- Hf2Pt in Fd-3m: DFT (r2SCAN) E_coh (SOC) 6.59 eV atom⁻¹
- Cd2CoNpO6 in P21/c, #14: hybrid DFT (HSE06) size of the largest magnetic moment inside any cobalt atomic sphere 2.59 μ_B, size of the largest magnetic moment inside any neptunium atomic sphere 1.15 μ_B
- Li2AgOsCl8 in P-1: r2SCAN+rVV10 avg. Bader charge (Li) 0.90 e, avg. Bader charge (Ag) 0.71 e, avg. Bader charge (Os) 1.64 e, avg. Bader charge (Cl) -0.52 e
- InTa4Te6Se2 in Imm2, #44: hybrid DFT (HSE06) calculated bandgap 0.70 eV
- MoSeS in P-6m2, #187, H_i: hybrid DFT (HSE06) (+/0) thermodynamic transition level above the valence band edge 0.93 eV, (+/0) thermodynamic transition level below the conduction band edge 0.06 eV
- BaMn2O4(O2)2 in Fddd, #70: DFT (r2SCAN) magnetic moment 0.00 μB/atom
- zinc-blende GaAs, In_Ga-V_As associate: hybrid DFT (HSE06) (remark: shallow levels aren't counted) highest thermodynamically stable charge state 1 e, lowest stable charge state -2 e
- Cd2Sn2Sb3As in C2, at 600 K: r2SCAN+rVV10 lattice thermal conductivity along the a axis within a single 100 nm grain 1.1 W m⁻¹ K⁻¹, single-grain lattice thermal conductivity κ_l (b axis, 100 nm grain) 1.2 W m⁻¹ K⁻¹, lattice thermal conductivity along the c axis within a single 100 nm grain 1.2 W m⁻¹ K⁻¹
- VNi6Bi in P4/mmm, #123, ε_biax = -3% in the (001) plane, all other strains zero: SevenNet-0 (machine-learned potential) frequency of the lowest Γ-point optical mode (negative values denote imaginary frequencies) 84.51 cm-1
- SrZnO2 in Pnma, interstitial O: r2SCAN with HSE06 band edges PL band width W(300 K) for hole capture by the -2 state 0.57 eV
- CdHg5S2Se4 in P1, #1, +1% isotropic strain within the (001) plane: Stillinger-Weber (force field) (remark: without LO-TO splitting) maximum zone-center phonon frequency (no LO-TO splitting) 340 cm-1
- Sc11Ag4In9 in Cmmm, #65: DFT (r2SCAN) V_zz(Ag) -1.49 ×10²¹ V/m², quadrupole asymmetry parameter for silver 0.93
- SrAmHfTiO6 in F-43m, #216: r2SCAN+U saturation magnetic polarisation J_s 0.63 T, spin polarization at E_F 100 %
- ErOCl in R-3m, #166: r2SCAN+rVV10 (remark: 4f levels left out) formation energy relative to the convex hull 0.0 meV atom⁻¹, density 6.53 g/cm3
- ZrVO4 in C2/m, #12: r2SCAN+U (remark: the magnetic order is undecided) magnetic moment 0.00 μB/atom
- CaFe3Ti4O12 in Im-3, #204, V_Fe^0, μ_Fe at the Fe-rich limit: r2SCAN+U formation energy E_f 1.92 eV